Simulation summary

Cu2MnSiS3Se (Cm) by HSE06 => cell volume (16 atoms) 312.2 Å³, volume per atom 19.52 Å³